Simulation summary

Q: What does r2SCAN with HSE06 band edges give for Ni2Si on Si(110), with segregated Ge (remark: this method failed its lab check)?
A: The E$_{c}$ − E$_{F}$ at the interface is 0.43 eV and the E$_{F}$ − E$_{v}$ at the interface is 0.69 eV.

Q: What does r2SCAN+rVV10 with HSE06 band edges give for tetragonal BaTiO$_{3}$(100) with a PdTe$_{2}$(0001) overlayer (remark: this method failed a lab check: a barrier's change between two metals on one substrate)?
A: The E$_{c}$ − E$_{F}$ at the interface is 0.90 eV and the E$_{F}$ − E$_{v}$ at the interface is 2.38 eV.

Q: What does r2SCAN+rVV10 with HSE06 band edges give for the interface between W(110) and Hf-terminated SrHfO$_{3}$(010)?
A: The E$_{c}$ − E$_{F}$ at the interface is 2.11 eV.

Task: estimate the r2SCAN+rVV10 with HSE06 band edges result for the interface between TiAl(101) and tetragonal zirconia-type HfO$_{2}$(001).
Answer: E$_{c}$ − E$_{F}$ at the interface 1.22 eV

Q: What does r2SCAN+rVV10 with HSE06 band edges give for RbHoS$_{2}$(10$\bar{1}$4) with a MoB$_{2}$(10$\bar{1}$4) overlayer (remark: this method failed a lab check: a barrier's change between two metals on one substrate; 4f levels left out)?
A: The E$_{c}$ − E$_{F}$ at the interface is 1.18 eV and the E$_{F}$ − E$_{v}$ at the interface is 1.98 eV.

Q: What does r2SCAN+rVV10 with HSE06 band edges give for La$_{2}$O$_{2}$S(0001) with a ThN(111) overlayer (remark: this method failed a lab check: a barrier's change between two metals on one substrate)?
A: The E$_{c}$ − E$_{F}$ at the interface is 1.32 eV and the E$_{F}$ − E$_{v}$ at the interface is 2.77 eV.

Task: estimate the r2SCAN with HSE06 band edges result for TiIr on Si(111) (remark: this method failed its lab check).
Answer: E$_{c}$ − E$_{F}$ at the interface 0.19 eV and E$_{F}$ − E$_{v}$ at the interface 0.93 eV

Q: What does r2SCAN with HSE06 band edges give for 4H-SiC(000$\bar{1}$) with a ScIn$_{3}$ overlayer (remark: this method failed its lab check)?
A: The E$_{c}$ − E$_{F}$ at the interface is 1.18 eV and the E$_{F}$ − E$_{v}$ at the interface is 1.96 eV.